DFT results

optB86b-vdW gives orthorhombic W2B3 (space group Cmcm) a unit cell volume (Z = 4) of 189.4 Å³.